First-principles data

FeSbSe [P2_1/c, monoclinic], at 300 K
functional: r2SCAN
a-axis lattice thermal conductivity of a single 100 nm grain: 7.9 W/m·K
grain-interior phonon thermal conductivity parallel to b at 100 nm grain size: 8.1 W/m·K
lattice thermal conductivity along the c axis within a single 100 nm grain: 8.1 W/m·K

Ba4Ga4SnSe12 (barium gallium tin selenide) [P-42_1c, tetragonal], at 600 K
functional: r²SCAN+rVV10
a-axis lattice thermal conductivity of a single 100 nm grain: 0.44 W/m·K
grain-interior phonon thermal conductivity parallel to b at 100 nm grain size: 0.44 W/m·K
lattice thermal conductivity along the c axis within a single 100 nm grain: 0.65 W/m·K

Sr3Se2S [P-3m1, trigonal], at 300 K
functional: r²SCAN+rVV10
a-axis lattice thermal conductivity of a single 100 nm grain: 6.0 W/m·K
grain-interior phonon thermal conductivity parallel to b at 100 nm grain size: 6.0 W/m·K
lattice thermal conductivity along the c axis within a single 100 nm grain: 5.2 W/m·K

MgVSi2O6 [C2/c], at 600 K
functional: r²SCAN+U
a-axis lattice thermal conductivity of a single 100 nm grain: 3.5 W/m·K
grain-interior phonon thermal conductivity parallel to b at 100 nm grain size: 3.0 W/m·K
lattice thermal conductivity along the c axis within a single 100 nm grain: 5.4 W/m·K